First-principles data

| formula | symmetry | case | functional | remark | result | expt. |
|---|---|---|---|---|---|---|
| amorphous B2O3–SiO2–Na2O (57.4 mol% B2O3, 36.1 mol% SiO2, 6.6 mol% Na2O) | - | - | r²SCAN+rVV10 | a learned potential made the glass | density 2.104 g/cm³; Young's modulus 34.786 GPa; mean coordination of the cations 3.476; mean bond length 1.578 Å; formation energy -2.626 eV/atom | - |
| copper mercury oxide (Cu2HgO4) | C2/m | - | r2SCAN meta-GGA | - | density 6.77 g/cm³; energy above competing phases 91 meV/atom; cohesive energy 3.27 eV/atom | - |
| niobium zinc carbide (Nb3ZnC) | Cmcm | - | r2SCAN meta-GGA | - | density 7.97 g/cm³; energy above competing phases 30 meV/atom; cohesive energy 6.06 eV/atom; states at Fermi level 0.59 per eV per atom | - |
| cesium barium fluoride (CsBa2F5) | I4/mmm | - | r2SCAN meta-GGA | - | density 4.730 g/cm³; mean distance to the nearest neighbour 2.605 Å; lattice constant a 4.994 Å; lattice constant c 14.15 Å; mean distance from the Ba site to its 5 nearest neighbours 2.519 Å | - |
| silica (SiO2) | P2_1 | at 8 GPa | DFT (PBEsol) | - | density 2.795 g/cm³; mean distance to the nearest neighbour 1.604 Å; shortest distance from Si to its first shell of neighbours 1.595 Å; longest distance from Si to its first shell of neighbours 1.619 Å; change in volume -22.35 % | SiO2 (amorphous, silica glass) at ambient pressure: density = 2.21 g/cm³ |
| potassium thallium telluride (K3Tl4Te4) | Immm | - | r2SCAN meta-GGA | - | density 5.76 g/cm³; energy above competing phases 26 meV/atom; cohesive energy 2.52 eV/atom; states at Fermi level 0.20 per eV per atom | - |
| sodium tantalum oxide (Na5TaO5) | C2/c | - | r2SCAN meta-GGA | - | density 4.09 g/cm³; energy above competing phases -1 meV/atom; cohesive energy 4.71 eV/atom | - |
| amorphous PbO–Bi2O3–TeO2 (58.8 mol% PbO, 17.6 mol% Bi2O3, 23.5 mol% TeO2) | - | - | r²SCAN+rVV10 | a learned potential made the glass | density 7.73 g/cm³ | - |
| ScSbSe2 | P-1 | - | r²SCAN+rVV10 | - | density 5.04 g/cm³; energy above competing phases 45 meV/atom; cohesive energy 4.35 eV/atom; states at Fermi level 0.04 per eV per atom | - |
| gallium lead oxide (GaPbO3) | P-31m | - | r2SCAN meta-GGA | - | density 6.798 g/cm³; mean distance to the nearest neighbour 1.997 Å; lattice constant a 5.201 Å; lattice constant c 6.777 Å; mean distance from the Ga site to its 6 nearest neighbours 1.973 Å | - |
| B2O2S | P2_1/m | - | r²SCAN+rVV10 | - | density 1.75 g/cm³; energy above competing phases 43 meV/atom; cohesive energy 6.11 eV/atom | - |
| A15 Mo3Si | Pm-3n | -3% uniaxial strain along [001] | r2SCAN meta-GGA | - | density 9.119 g/cm³; mean distance to the nearest neighbour 2.490 Å; shortest distance from Mo to its first shell of neighbours 2.372 Å; longest distance from Mo to its first shell of neighbours 2.997 Å; mean transverse strain 0.719 % | unstrained Mo3Si (cubic, Pm-3n): density = 8.8 g/cm³ |